Simulation summary

Formula & Space group & Case & Method & γ_surf [J m⁻²] \\
\hline
CoRuTa2Si2 & R-3m & (11-20)-oriented surface, 5.9 Å slab & PET-OMat-S (machine-learned potential) & 2.02 \\
Fe3Rh & I4/mmm & (101) surface & r2SCAN & 2.52 \\